* YBa5C6 (C2/m), pressurized to 1 GPa: MACE-MPA-0 (machine-learned potential) volume 24 Å³ per atom